DFT results

crystal & symmetry & functional & remark & net moment per formula unit [μB] \\
\hline
CoRuAgCu & Pmm2 & PBEsol+SOC & another spin order may be lower & 2.12 \\
SrOs2RhIrB4 & P2 & r²SCAN & - & 0.00 \\
tungsten dioxide (WO2) & P21 & r²SCAN & - & 0.00 \\
Zn3Y2Mn & P4/mmm & r²SCAN & another spin order may be lower & 3.51 \\
ZnSeCl & P-3m1 & r2SCAN+rVV10 & - & 0.00 \\
schafarzikite-type NiSb2O4 & - & r2SCAN+U & - & 0.00 \\
LiCuSi & Cmcm & r²SCAN & - & 0.00 \\
VAu3 & I4/mmm & PBEsol & not the ground state & 2.20 \\
WMn2Pt & P4/mmm & optB88-vdW & another spin order may be lower & 1.92 \\
GaTeSe5Cl3 & Cm & rev-vdW-DF2 & - & 0.00 \\
ScNi3Cu2 & P213 & r²SCAN & the magnetic order is undecided & 0.51 \\
Ac3BN4 & R-3c & r2SCANh & - & 0.00 \\
Sc6MnIn2 & P-62m & r²SCAN & - & 0.06 \\
AcCuNb2O7 & P4/mmm & r²SCAN & - & 0.00 \\
Sc5Sn4O8F7 & P1 & r2SCAN+rVV10 & - & 0.00 \\
PtGa5Al3O14 & P1 & r²SCAN & - & 0.00 \\
Ni3In2Sb & Cmcm & r²SCAN & - & 0.00 \\
G-phase Ti6Co7Al16 & - & r²SCAN & - & 3.73 \\
TmAl3 & Pm-3m & PBEsol & other calculations of this phase find no net moment & 1.26 \\
GaSnF7 & P21 & r2SCAN+rVV10 & - & 0.00 \\
Mn3MoN4 & Amm2 & r²SCAN & - & 0.00 \\
BVO (BiVO4) & Pbcn & HSE06 & - & 0.00 \\
spinel zinc gallate & - & PBE & - & 0.00 \\
CdCrPa2O8 & I-4 & r²SCAN & - & 2.00 \\
Pd5Ge & C2/m & r²SCAN & - & 0.00 \\
Ni2Pd6Te & C2/m & PBEsol & the magnetic order is undecided & 2.3 \\
LaIrCoO6 & P312 & HSE06 & other calculations of this phase find no net moment & 3.00 \\
Hf5N2 & C2/c & r2SCAN+rVV10 & - & 0.00 \\
Na7CrP4 & Pmn21 & PBE & another spin order may be lower & 1.00 \\
Mg2TcO4 & C2/c & r²SCAN & - & 0.00 \\
Ni31Si12 & P321 & AM05 & - & 0.00 \\
BaSrVF6 & P-31c & r2SCAN+U & - & 3.00 \\